Simulation summary

Q: What does DFT-r2SCAN give for Co2GeAs in P21/c?
A: The hull distance is 0.0 meV per atom, the cohesion energy is 4.22 eV per atom, the DOS(E_F) is 0.20 per eV per atom, the band-structure Sommerfeld coefficient γ_band is 1.88 mJ/(mol K²) and the volumetric mass density is 8.52 g/cm^3.

Task: estimate the DFT-r2SCAN result for eringaite (calcium scandium silicate) (Ca3Sc2Si3O12).
Answer: Cv (T = 50 K) 24 J/(mol K), Cv (T = 100 K) 110 J/(mol K), Cv (T = 200 K) 260 J/(mol K), Cv (T = 298 K) 344 J/(mol K), Cv (T = 600 K) 446 J/(mol K) and Cv (T = 1000 K) 478 J/(mol K)

Task: estimate the DFT-r2SCAN result for orthorhombic InZr5Sc2 in Amm2.
Answer: hull distance 92 meV per atom, cohesion energy 4.95 eV per atom, DOS(E_F) 1.15 per eV per atom, band-structure Sommerfeld coefficient γ_band 21.68 mJ/(mol K²) and volumetric mass density 5.90 g/cm^3

Task: estimate the DFT-r2SCAN result for monoclinic CrSrN3 in P21/m.
Answer: hull distance 116 meV per atom, cohesion energy 4.65 eV per atom, DOS(E_F) 0.13 per eV per atom, band-structure Sommerfeld coefficient γ_band 1.50 mJ/(mol K²) and volumetric mass density 4.40 g/cm^3

Q: What does PBEsol+DMFT give for monoclinic Ti8C2N(001) in C2/m (4.5 Å film)?
A: The Sommerfeld coefficient is 51.31 mJ/(mol K²).

Q: What does PBEsol+DMFT give for orthorhombic AuNb in Pmma (on the lattice of NbPt)?
A: The Sommerfeld coefficient is 3.518 mJ/(mol K²).

Task: estimate the PBEsol+DMFT result for orthorhombic ordered Mo0.5W0.5Au2 in Amm2.
Answer: Sommerfeld coefficient 7.074 mJ/(mol K²)

Q: What does r2SCAN+U give for monoclinic lanthanum vanadium trioxide (LaVO3) in P21/c?
A: The Cv (T = 50 K) is 16.0 J/(mol K), the Cv (T = 100 K) is 42.5 J/(mol K), the Cv (T = 200 K) is 81.5 J/(mol K), the Cv (T = 298 K) is 100.0 J/(mol K), the Cv (T = 600 K) is 117.5 J/(mol K) and the Cv (T = 1000 K) is 122.0 J/(mol K).

Task: estimate the DFT-r2SCAN result for monoclinic potassium iron disulfide (KFeS2) in C2/c.
Answer: phonon entropy S_ph(50 K) 18.8 J/(mol K), phonon entropy S_ph(100 K) 50.4 J/(mol K), phonon entropy S_ph(200 K) 100.4 J/(mol K), phonon entropy S_ph(298 K) 135.2 J/(mol K), phonon entropy S_ph(600 K) 201.6 J/(mol K) and phonon entropy S_ph(1000 K) 252.0 J/(mol K)

Q: What does DFT-r2SCAN give for V4Rh4Pt5 in I4/m?
A: The hull distance is 70 meV per atom, the cohesion energy is 5.77 eV per atom, the DOS(E_F) is 0.73 per eV per atom, the band-structure Sommerfeld coefficient γ_band is 22.2 mJ/(mol K²), the volumetric mass density is 14.34 g/cm^3 and the formation energy per atom including spin-orbit coupling is -0.466 eV per atom.

Task: estimate the r2SCAN+rVV10 result for rhombohedral YLa3S6 in R-3.
Answer: Cv (T = 50 K) 69 J/(mol K), Cv (T = 100 K) 151 J/(mol K), Cv (T = 200 K) 214 J/(mol K), Cv (T = 298 K) 232 J/(mol K), Cv (T = 600 K) 245 J/(mol K) and Cv (T = 1000 K) 248 J/(mol K)

Task: estimate the DFT-r2SCAN result for orthorhombic NiTiSi in Pnma.
Answer: phonon entropy S_ph(50 K) 1.8 J/(mol K), phonon entropy S_ph(100 K) 12.9 J/(mol K), phonon entropy S_ph(200 K) 42.0 J/(mol K), phonon entropy S_ph(298 K) 65.7 J/(mol K), phonon entropy S_ph(600 K) 114.0 J/(mol K) and phonon entropy S_ph(1000 K) 151.2 J/(mol K)

Task: estimate the DFT-r2SCAN result for tetragonal Pa4MgO10 in I4/m.
Answer: Cv (T = 50 K) 57 J/(mol K), Cv (T = 100 K) 141 J/(mol K), Cv (T = 200 K) 260 J/(mol K), Cv (T = 298 K) 312 J/(mol K), Cv (T = 600 K) 357 J/(mol K) and Cv (T = 1000 K) 368 J/(mol K)

Task: estimate the DFT-r2SCAN result for monoclinic PuY2Ce3S6 in C2/m.
Answer: hull distance 7 meV per atom, cohesion energy 5.73 eV per atom, DOS(E_F) 0.63 per eV per atom, band-structure Sommerfeld coefficient γ_band 17.9 mJ/(mol K²) and volumetric mass density 6.24 g/cm^3

Q: What does r2SCAN+rVV10 give for Sn2O3 in R-3?
A: The phonon entropy S_ph(50 K) is 11.0 J/(mol K), the phonon entropy S_ph(100 K) is 32.5 J/(mol K), the phonon entropy S_ph(200 K) is 75.0 J/(mol K), the phonon entropy S_ph(298 K) is 111.0 J/(mol K), the phonon entropy S_ph(600 K) is 187.0 J/(mol K) and the phonon entropy S_ph(1000 K) is 248.0 J/(mol K).

Q: What does PBEsol+DMFT give for orthorhombic ordered Ta1.5Nb1.5Pt in Pmm2?
A: The Sommerfeld coefficient is 12.796 mJ/(mol K²).

Task: estimate the DFT-r2SCAN result for Tb3Os4Ge13 in Pm-3n (remark: 4f levels left out).
Answer: hull distance 36 meV per atom, DOS(E_F) 0.35 per eV per atom, band-structure Sommerfeld coefficient γ_band 16.4 mJ/(mol K²), volumetric mass density 9.84 g/cm^3 and formation energy per atom including spin-orbit coupling -0.336 eV per atom

Task: estimate the DFT-r2SCAN result for Sc6CoSn2 in P-62m.
Answer: hull distance 27 meV per atom, cohesion energy 4.42 eV per atom, DOS(E_F) 0.77 per eV per atom, band-structure Sommerfeld coefficient γ_band 16.38 mJ/(mol K²), volumetric mass density 4.76 g/cm^3 and formation energy per atom including spin-orbit coupling -0.491 eV per atom

Q: What does PBEsol+DMFT give for rhombohedral NiRh4Si2(0001) in R-3m (13.1 Å film)?
A: The Sommerfeld coefficient is 28.938 mJ/(mol K²).

Q: What does DFT-r2SCAN give for Mn2S3 in R-3?
A: The hull distance is 39 meV per atom, the cohesion energy is 3.94 eV per atom, the DOS(E_F) is 0.29 per eV per atom, the band-structure Sommerfeld coefficient γ_band is 3.40 mJ/(mol K²) and the volumetric mass density is 3.72 g/cm^3.

Task: estimate the DFT-r2SCAN result for Ba2SrO3 in Fddd.
Answer: phonon entropy S_ph(50 K) 22.2 J/(mol K), phonon entropy S_ph(100 K) 69.0 J/(mol K), phonon entropy S_ph(200 K) 146.4 J/(mol K), phonon entropy S_ph(298 K) 199.8 J/(mol K), phonon entropy S_ph(600 K) 300.6 J/(mol K) and phonon entropy S_ph(1000 K) 376.2 J/(mol K)

Task: estimate the r2SCAN+rVV10 result for monoclinic Y5AsTe5 in C2/m.
Answer: hull distance 17 meV per atom, cohesion energy 5.09 eV per atom, DOS(E_F) 0.33 per eV per atom, band-structure Sommerfeld coefficient γ_band 8.7 mJ/(mol K²), volumetric mass density 5.77 g/cm^3 and formation energy per atom including spin-orbit coupling -1.695 eV per atom

Q: What does PBEsol+DMFT give for tetragonal AlNiCoRu(100) in I-4m2 (5.4 Å film)?
A: The Sommerfeld coefficient is 40.40 mJ/(mol K²).

Task: estimate the PBEsol+DMFT result for Ni3In2Te2 in C2/m (+1.5% biaxial strain in the (100) plane).
Answer: Sommerfeld coefficient 9.030 mJ/(mol K²)

Q: What does DFT-r2SCAN give for Pt5GaAl2 in Pbam?
A: The hull distance is 21 meV per atom, the cohesion energy is 5.64 eV per atom, the DOS(E_F) is 0.32 per eV per atom, the band-structure Sommerfeld coefficient γ_band is 6.00 mJ/(mol K²), the volumetric mass density is 15.6 g/cm^3 and the formation energy per atom including spin-orbit coupling is -0.798 eV per atom.

Q: What does DFT-r2SCAN give for orthorhombic CuSc4S2 in Cmcm?
A: The hull distance is 14 meV per atom, the cohesion energy is 4.99 eV per atom, the DOS(E_F) is 0.43 per eV per atom, the band-structure Sommerfeld coefficient γ_band is 7.14 mJ/(mol K²) and the volumetric mass density is 3.81 g/cm^3.

Task: estimate the DFT-r2SCAN result for aragonite-type lead(II) carbonate (PbCO3).
Answer: Cv (T = 50 K) 31.5 J/(mol K), Cv (T = 100 K) 55.0 J/(mol K), Cv (T = 200 K) 72.5 J/(mol K), Cv (T = 298 K) 83.5 J/(mol K), Cv (T = 600 K) 105.0 J/(mol K) and Cv (T = 1000 K) 116.0 J/(mol K)
Experimentally, PbCO3 (Pnma) has a heat capacity of 88 J/(mol K) (298 K).

Q: What does r2SCAN+rVV10 give for Zr3Se4 in P63/m?
A: The hull distance is 41 meV per atom, the cohesion energy is 5.67 eV per atom, the DOS(E_F) is 0.22 per eV per atom, the band-structure Sommerfeld coefficient γ_band is 3.64 mJ/(mol K²) and the volumetric mass density is 5.57 g/cm^3.

Task: estimate the r2SCAN with the coupling to phonons result for rock-salt titanium monocarbide (spin-orbit: if heavy).
Answer: γ (r2SCAN, with SOC correction if any) 0.71 mJ/(mol K²)
Experiment gives it a Sommerfeld coefficient of 0.51 mJ/(mol K²) (B1 (NaCl type)).

Task: estimate the r2SCAN+rVV10 result for monoclinic VMnS4 in C2/m.
Answer: hull distance 29 meV per atom, cohesion energy 4.35 eV per atom, DOS(E_F) 0.24 per eV per atom, band-structure Sommerfeld coefficient γ_band 3.42 mJ/(mol K²) and volumetric mass density 3.63 g/cm^3

Q: What does PBEsol+DMFT give for orthorhombic In2TlMo3Hf6 in Cmmm?
A: The Sommerfeld coefficient is 18.02 mJ/(mol K²).

Task: estimate the DFT-r2SCAN result for tetragonal Al2MgY2 in P4/mbm.
Answer: hull distance 14 meV per atom, cohesion energy 3.82 eV per atom, DOS(E_F) 0.63 per eV per atom, band-structure Sommerfeld coefficient γ_band 7.40 mJ/(mol K²) and volumetric mass density 3.47 g/cm^3